Calculated properties

## AlRh₂Nb (P4/mmm)
r²SCAN+rVV10 results
unit cell volume: 57.29 Å³
number of atoms in the cell: 4
volume per atom: 14.32 Å³

## Ge₇STe₆ (R3̄m)
PBEsol results
unit cell volume (hexagonal axes, 42 atoms): 1036 Å³
volume per atom: 24.66 Å³

## ZnAg₃ (I4/mmm)
r²SCAN+rVV10 results
unit cell volume (Z = 2): 129.3 Å³

## Mg₁₈YLiSe₂₀ (P3m1)
r²SCAN+rVV10 results
unit cell volume: 828.0 Å³
number of formula units Z: 1

## Cu₂Pd₄Fe₃ (C2/m)
r2SCAN results
unit cell volume: 241.7 Å³
number of atoms in the cell: 18

## InHfSe₂ (R3̄m)
PBEsol results
unit cell volume (hexagonal axes): 314.7 Å³
number of formula units Z: 3

## ZrS₂ (P6₃/mmc)
r²SCAN+rVV10 results
unit cell volume: 150.2 Å³
number of formula units Z: 2

## Ga₂Ca₃Si₃O₁₂ (Ia3̄d)
r2SCAN results
unit cell volume (160 atoms): 1720 Å³